DFT results

| compound | space group | case | functional | remark | result |
|---|---|---|---|---|---|
| Na6Ti2O7 | No. 13 | - | r2SCAN | - | bulk modulus 49 GPa |
| C3H6N8O3 | P21/c | - | r2SCAN+rVV10 | - | electron density of states mass 3.3 m_e; effective density of conduction states at 300 K 1.5e+20 per cm³; distance to the next conduction band 0.00 eV; hole mass 7.3 m_e; hole density of states mass 5.8 m_e; effective density of valence states at 300 K 3.5e+20 per cm³ |
| Pb2SnTiO6 | No. 225 | - | r2SCAN | - | mean electron mass 0.30 electron masses |
| CrNi3Rh12 | No. 123 | - | r2SCAN with spin–orbit coupling | - | spin magnetisation 0.32 T |
| MnInAl2 | No. 140 | - | r2SCAN | - | net moment 0.00 μB per atom |
| MnRuSe2 | P-4m2 | at 600 K | r2SCAN+rVV10 | metallic, and in good metals electrons carry most of the heat; the lattice part leaves out scattering by electrons, so may be too high | lattice thermal conductivity within one 100 nm grain (a) 4.3 W/(m K); lattice thermal conductivity within one 100 nm grain (b) 4.3 W/(m K); lattice thermal conductivity within one 100 nm grain (c) 0.60 W/(m K) |
| ScNi4P2 | No. 136 | - | r2SCAN | - | reflectance (450 nm) 42 %; reflectance (550 nm) 42 %; reflectance (633 nm) 55 %; reflectance (650 nm) 57 % |
| LaPTe4 | No. 2 | - | rev-vdW-DF2 | - | volume 32.9 Å³ per atom |
| Mo3Cr3Ge2 | No. 25 | - | r2SCAN | metallic, and in good metals electrons carry most of the heat | bulk over shear modulus 1.52; longitudinal sound speed 5.97 km/s; transverse sound speed 3.53 km/s; mean sound speed 3.91 km/s; Debye temperature 483 K; minimum lattice thermal conductivity 1.2 W/(m K) |
| Hf3RhZn2 | No. 123 | - | r2SCAN | - | resistivity times mean free path along worst axis 29.1 ×10⁻¹⁶ Ω m² |
| Al4SnSe7 | No. 7 | missing aluminum atom, 2a (0.5, 0.07, 0.0) | r2SCAN+rVV10 with HSE06 band edges | - | transition level above valence band (-2/-3) 1.94 eV; transition level below conduction band (-2/-3) 1.27 eV |
| C12H10MnN4O10 | No. 15 | - | r2SCAN+rVV10 | - | mean electron mass 10.00 electron masses |
| TiFeSi2 | No. 225 | in the unit cell of MnFeSi2 | r2SCAN | - | density of states within about 0.2 eV of the Fermi level 0.528 states/eV per atom; mean Fermi velocity 3.906 10⁵ m/s; spin polarisation near the Fermi level 55.04 %; largest spin moment on one atom 0.986 μB |
| SrAgP3O9 | No. 2 | - | r2SCAN | - | distance to the next valence band 0.00 eV |
| pseudowollastonite (CaSiO3) | C2/c | Li on Ca's site, site 4e at 0 0.66 0.25 | r2SCAN with HSE06 band edges | further charges may be stable | transition level above valence band (0/-1) 1.78 eV; transition level below conduction band (0/-1) 4.76 eV |
| ZrB12 (111) grown on SrMg2Sb2 (0001) | - | - | r2SCAN+rVV10 | - | shortest distance across 2.30 Å |